Compound, Symmetry, Method, Result
trigonal Gd₆MnSi₂S₁₄, "P3, no. 143", r2SCAN, volume of the unit cell 488.5 Å³; number of atoms in the cell 23
ScSi2, Cmcm, r2SCAN, cell volume (12 atoms) 202.1 Å³
Al4TeSeP2, Fmm2, SevenNet-l3i5 (machine-learned potential), unit cell volume 700.4 Å³; number of atoms in the cell 32
monoclinic NaCd₂InS₄, "Cm, no. 8", r2SCAN, unit cell volume (16 atoms) 416.1 Å³; volume per atom 26.01 Å³
tetragonal BaPdSiGe₂, "I4mm, no. 107", r2SCAN, unit-cell volume (10 atoms) 210.8 Å³
HfTa2C3, P-3m1, r2SCAN, unit cell volume (Z = 1) 69.12 Å³
hexagonal InCuGa₂O₄, "P-6m2, no. 187", LDA, cell volume 92.74 Å³; number of formula units Z 1; volume per atom 11.59 Å³
cubic Mg₂GeSe₄, "Fd-3m, no. 227", HSE06, conventional cell volume 1278 Å³; number of atoms in the cell 56
monoclinic SrMg₂SbBi, "Cm, no. 8", PBEsol, cell volume (10 atoms) 304.7 Å³; volume per atom 30.47 Å³
trigonal Sc₂YN₃, "P-3m1, no. 164", PBEsol, cell volume V 73.23 Å³; number of formula units Z 1
orthorhombic AgCuSn₂Te₄, "Fmm2, no. 42", r2SCAN+rVV10, unit cell volume (32 atoms) 989.1 Å³
zinc blende cadmium telluride, -, Stillinger-Weber (force field), volume of the conventional unit cell (Z = 4) 275.4 Å³; volume per atom 34.43 Å³
cubic Cd₃HgS₄, "P-43m, no. 215", rev-vdW-DF2, volume of the conventional unit cell (8 atoms) 209.2 Å³; volume per atom 26.16 Å³
orthorhombic SiF₂ (silicon difluoride), "Cmcm, no. 63", HSE06, conventional cell volume (Z = 4) 233.5 Å³; volume per atom 19.46 Å³
Heusler Pd₂ZrIn, -, revPBE+D3, unit-cell volume 276.2 Å³; number of atoms in the cell 16
tetragonal LuSc₂InN₄, "I4/mmm, no. 139", r2SCAN, unit cell volume 197.1 Å³; number of formula units Z 2
orthorhombic Hf₂CuAuZn₈, "Immm, no. 71", PET-OMAD-S (machine-learned potential), cell volume V (24 atoms) 360.5 Å³
orthorhombic Sr₄BiMoH₄, "Cmmm, no. 65", r2SCAN, unit cell volume 468.3 Å³; number of formula units Z 2
LiBaOH, P4/nmm, MACE-MPA-0 (machine-learned potential), conventional cell volume 119.5 Å³; number of atoms in the cell 8; volume per atom 14.94 Å³
triclinic Bi₂CoTe₅, "P-1, no. 2", r2SCAN+rVV10, cell volume V (64 atoms) 1976 Å³; volume per atom 30.88 Å³
Cu2ZnTiSe4, I-4, r2SCAN+rVV10, unit cell volume (16 atoms) 346.7 Å³; volume per atom 21.67 Å³
CuAlNCl, P3m1, PBE, unit-cell volume (Z = 1) 56.88 Å³
delta-titanium hydride, "Fm-3m, no. 225", r2SCAN+D3, unit cell volume (Z = 4) 83.76 Å³
tetragonal Ba₃SiSe₅, "I4/mcm, no. 140", r2SCAN+D3(BJ), unit cell volume 1075 Å³; number of formula units Z 4; volume per atom 29.86 Å³